First-principles data

According to r2SCAN, HfZr2Ta2O11 [C2] has a volume of the conventional unit cell (32 atoms) of 450.9 Å³ and a volume per atom of 14.09 Å³.
At the LAK level, rock-salt EuSe shows a volume of the conventional unit cell of 240.2 Å³ and a number of formula units Z of 4.
According to r2SCAN, Hf4InSnB2 [P-6m2] has a volume of the conventional unit cell (8 atoms) of 150.5 Å³.
At the r2SCAN level, Zn<sub>8</sub>AuPt<sub>2</sub> [Immm] shows a volume of the conventional unit cell of 329.8 Å³ and a number of atoms in the cell of 22.
According to PET-MAD-S 1.6 (machine-learned potential), TiHfGe<sub>2</sub> [Amm2] has a volume of the conventional unit cell of 137.0 Å³ and a number of formula units Z of 2.
At the r2SCAN level, Bi<sub>2</sub>PbMg<sub>5</sub> [R-3m] shows a volume of the conventional unit cell (hexagonal axes) of 659.0 Å³ and a number of formula units Z of 3.
At the LDA level, RuRh<sub>2</sub>Ta [P4/mmm] shows a volume of the conventional unit cell of 55.90 Å³ and a number of formula units Z of 1.
At the r2SCAN+D3(BJ)-ATM level, Na2LaSbTe4 [P2/m] shows a volume of the conventional unit cell of 261.8 Å³, a number of formula units Z of 1 and a volume per atom of 32.72 Å³.
At the PBEsol level, Hg<sub>2</sub>ZnTe<sub>3</sub> [I2<sub>1</sub>2<sub>1</sub>2<sub>1</sub>] shows a volume of the conventional unit cell of 687.6 Å³ and a number of atoms in the cell of 24.
According to r2SCAN, MgPb3S2Se2 [Pmm2] has a volume of the conventional unit cell of 208.4 Å³ and a number of atoms in the cell of 8.
According to r2SCAN, CsCl-type AlPd has a volume of the conventional unit cell of 28.41 Å³ and a number of formula units Z of 1.
At the r2SCAN+rVV10 level, La<sub>4</sub>Sr<sub>2</sub>As<sub>3</sub>N<sub>2</sub> [I4/mmm] shows a volume of the conventional unit cell of 588.3 Å³, a number of formula units Z of 2 and a volume per atom of 26.74 Å³.